r2SCAN gives Ca6Ag16N (Im-3m) a unit cell volume (Z = 2) of 936.1 Å³ and a volume per atom of 20.35 Å³.
r2SCAN predicts that KY<sub>4</sub>CoNi<sub>2</sub>C<sub>9</sub> (Pmn2<sub>1</sub>) has a unit-cell volume of 486.2 Å³ and a number of formula units Z of 2.
HSE06 predicts that ScSF (P4/nmm) has a unit cell volume (Z = 2) of 82.07 Å³.
r2SCAN gives LiCaSb (Pnma) a cell volume of 294.8 Å³, a number of formula units Z of 4 and a volume per atom of 24.57 Å³.